Calculated properties

PBEsol+DMFT run on cubic Pt-Ni compound Pt7Ni (Fm-3m), -2% uniaxial deformation along [111] finished: electronic specific-heat coefficient γ = 33.904 mJ/(mol K²)
r²SCAN run on VPd2Au2 (I4/mmm) finished: cohesive energy Ec = 4.13 eV/atom, DOS at EF = 0.71 per eV per atom, unrenormalized Sommerfeld coefficient γ0 = 8.40 mJ/(mol K²), density ρ = 13.83 g/cm³, heat of formation with spin-orbit effects included = -0.184 eV/atom
PBEsol+DMFT run on CoNi2Cu (P4/mmm) finished: electronic specific-heat coefficient γ = 78.48 mJ/(mol K²)
r²SCAN run on orthorhombic La-Ag-Al compound La2Ag4Al5 (Fmmm) finished: energy above the hull (EAH) = 76 meV per atom, cohesive energy Ec = 3.73 eV/atom, DOS at EF = 0.35 per eV per atom, unrenormalized Sommerfeld coefficient γ0 = 9.0 mJ/(mol K²), density ρ = 6.04 g/cm³